DFT results

r2SCAN+rVV10 and r2SCAN predicts that ordered CdTe₀.₂₅Se₀.₇₅ (R3m, no. 160) has an electron Frohlich coupling of 0.326, an electron polaron binding of 7.9 meV, an electron polaron mass of 0.090 m_e, a hole Frohlich coupling of 0.997 and a hole polaron binding of 24 meV. r2SCAN + spin-orbit coupling gives holes in the valence band of BrLuS (Pmmn, no. 59) a highest power factor over relaxation time (with a coefficient of at least 100 microvolt per K, 300 K) of 6.1 ×10¹⁰ W/(m K² s). r2SCAN gives a (101̄2)-oriented AlNi₂Th surface (P6₃/mmc, no. 194) (treated as non-magnetic) a work function of 3.58 eV. r2SCAN predicts that Ag₃Al₅Ba (Cmcm, no. 63) has a reflectance (450 nm) of 65 %, a reflectance (550 nm) of 61 %, a reflectance (633 nm) of 59 % and a reflectance (650 nm) of 58 %.